Computed values

At the HSEsol+SOC level, Mg3Y3Au2Ag (P-62m) shows an average DOS within approximately ±0.4 eV of the Fermi level of 0.611 states/eV per atom. According to r²SCAN+U, MgV2O5 (Cmcm) has a bulk modulus of 111 GPa. At the r2SCAN meta-GGA level, NaCuC2 (P4/mmm) shows a Cu 3d electron count per atom (filled states) of 9.6, a centre of gravity of the occupied Cu 3d states with respect to the top of the valence band of -1.45 eV, a C 2p electron count per atom (filled states) of 3.3 and a centre of gravity of the occupied C 2p states with respect to the top of the valence band of -3.12 eV. According to r2SCAN meta-GGA, Co7Rh (#187) has a local magnetic moment on Rh of 0.76 μ_B. At the r2SCAN meta-GGA level, VRh5Zn2 (#139) shows a vanadium 3d density of states at the Fermi energy per eV per vanadium atom of 0.92, a rhodium 4d density of states at the Fermi energy per eV per rhodium atom of 0.55 and a zinc 3d density of states at the Fermi energy per eV per zinc atom of 0.017. According to r2SCAN meta-GGA, YSc2Hf (R3m) has a theoretical SOC-corrected band gap of 0.00 eV. At the r²SCAN+rVV10 level, a random solid solution of Sr3Si0.875Ge0.125O (#62) shows a heat of mixing of 0.0 meV atom⁻¹, an Ω (regular solution model) of 0.000 eV per shared site, a density of 4.09 g/cm³ and a volume in excess of the Vegard's law prediction of 0.0 %. According to r2SCAN meta-GGA, Hf2Pd2InSb (#122) has a highest polar longitudinal optical phonon frequency of 202 cm-1. According to r2SCAN meta-GGA, Hf3Zr3CrBi2 (#189) has an ωp of 2.44 eV, an rms band velocity at the Fermi level of 2.71 ×10⁵ m/s, a product of electrical resistivity ρ and carrier mean free path λ of 24.0 ×10⁻¹⁶ Ω m², a lowest plasma frequency ωp of 1.54 eV, a largest principal value of ωp of 3.62 eV and a figure of merit ρλ along the optimal transport axis of 11.1 ×10⁻¹⁶ Ω m². At the r2SCAN meta-GGA level, ZrPd6Al (#123) shows a volume-specific absorption cross-section σ_abs/V of a small sphere in H₂O (400–700 nm) of 10 μm²/μm³ and a volume-specific absorption cross-section σ_abs/V of a small sphere in H₂O (700–1350 nm) of 3.0 μm²/μm³. According to DFT (PBEsol), TaWMo2Co12 (#187) (-2% equibiaxial strain in (0001)) has an average DOS within approximately ±0.4 eV of the Fermi level of 0.902 states/eV per atom, a spin polarization near the Fermi level of -1.86 %, a max. atomic spin moment ms of 0.231 μ_B, a total energy per atom referenced to zero strain of 17.99 meV atom⁻¹ and a ⟨σ∥⟩ (tension positive) of -13.31 GPa. According to HSE06 hybrid DFT, Mg3V5O4(BO3)4 (#1) has a theoretical band gap of 1.37 eV.